Computed values

L12 trinickel aluminide | DFT (r2SCAN) | conventional cell volume: 43.84 Å³ | number of atoms in the cell: 4
Fe2Pd5 in Immm | MACE-MPA-0 (machine-learned potential) | conventional cell volume (Z = 2): 205.6 Å³ | volume per atom: 14.68 Å³
SrCaAgSb in F-43m | DFT (r2SCAN) | conventional cell volume: 464.9 Å³ | number of atoms in the cell: 16
GaAl3N4 in Cc | SevenNet-0 (machine-learned potential) | conventional cell volume: 348.3 Å³ | number of formula units Z: 4